{"formula": "MgMo2O5", "sg": "Cmcm", "xc": "r2SCAN+U", "highest phonon frequency ω_max [cm⁻¹]": 829, "highest Γ-point LO phonon wavenumber [cm⁻¹]": 829, "first moment of the normalized phonon density of states [cm⁻¹]": 374, "equivalent Debye temperature for the first phonon frequency moment [K]": 718, "largest frequency gap in the phonon band structure [cm⁻¹]": 0, "zero-point vibrational energy [meV per atom]": 69.6}